Calculated properties

formula & space group & method & colour CIELAB (L*) & colour CIELAB (a*) & colour CIELAB (b*) & colour CIELAB (C*) \\
\hline
HfNb2Re3 & P4/mmm & r2SCAN & 80 & -1 & 4 & 4 \\
Sc$_{4}$RhAu$_{2}$Zn & #166 & r2SCAN & 70 & 7 & 7 & 10 \\
Ir$_{5}$Ga$_{4}$Al & #123 & r2SCAN & 74 & 1 & 4 & 4 \\
Ti$_{2}$Rh$_{3}$Zn & #123 & r2SCAN & 74 & 1 & -5 & 5 \\
TaNbBeB & #38 & r2SCAN & 76 & 0.00 & 4 & 4 \\
Ti$_{2}$Ni$_{5}$Pt & #55 & r2SCAN & 85 & 0.00 & -2 & 2 \\
Sc$_{4}$SiC$_{2}$Sb & #187 & r2SCAN & 78 & 1 & 6 & 6 \\
AuBiSb & P213 & r²SCAN+rVV10 & 84 & 2 & -1 & 2 \\
Zr$_{2}$Ru & #63 & r2SCAN & 81 & 1 & 3 & 3 \\
Mg$_{5}$Rh$_{4}$Ag & #123 & r2SCAN & 84 & -1 & 6 & 6 \\
PdSi$_{2}$P$_{3}$ & #44 & r2SCAN & 70 & -1 & -5 & 5 \\
MgAgAl$_{3}$ & #11 & r2SCAN & 90 & 0.00 & -1 & 1 \\
AcPdGa & P-6m2 & r2SCAN & 84 & -4 & 24 & 24 \\
Sc$_{2}$Ir$_{3}$Si & #194 & r2SCAN & 77 & 5 & -3 & 5 \\
Pt$_{3}$As$_{2}$ & #72 & r2SCAN & 77 & 3 & 2 & 4 \\
La6Sn3N2 & I4/mmm & r2SCAN & 68 & 2 & -3 & 4 \\